Task: estimate the r2SCAN result for NiPd5Ti2 (I4/mmm).
Answer: unit cell volume 228.0 Å³ and number of atoms in the cell 16

Q: What does optB86b-vdW give for B2 AgSc?
A: The unit cell volume is 39.30 Å³ and the number of formula units Z is 1.

Q: What does PBEsol give for wurtzite SiGe (P63mc)?
A: The volume of the unit cell (4 atoms) is 85.69 Å³ and the volume per atom is 21.42 Å³.

Task: estimate the r2SCAN result for Bi4O19Ru6 (P1).
Answer: unit cell volume (Z = 1) 362.2 Å³

Task: estimate the r2SCAN result for Pd2P2O7 (C2/c).
Answer: unit cell volume (44 atoms) 557.5 Å³

Q: What does r2SCAN give for BaP2Pd3 (C2/m)?
A: The volume of the unit cell (24 atoms) is 443.5 Å³.

Task: estimate the PET-OMat-S (machine-learned potential) result for 2H-copper indium oxide.
Answer: volume of the unit cell (8 atoms) 113.9 Å³

Q: What does r2SCAN give for ZnSnSb2 (I-42d)?
A: The unit cell volume is 505.0 Å³ and the number of atoms in the cell is 16.

Task: estimate the PET-OMat-S (machine-learned potential) result for ordered Hf0.25Zr0.75Si0.75Ge0.25 (Pm).
Answer: unit cell volume (8 atoms) 143.2 Å³

Task: estimate the SevenNet-l3i5 (machine-learned potential) result for NiRu4 (I4/mmm).
Answer: volume of the unit cell (Z = 2) 136.6 Å³

Q: What does BLYP give for F4La2S2Sr (I4/mmm)?
A: The cell volume (Z = 2) is 344.2 Å³ and the volume per atom is 19.12 Å³.

Task: estimate the PBE result for ZrCl (R-3m).
Answer: unit cell volume (hexagonal axes, 12 atoms) 308.3 Å³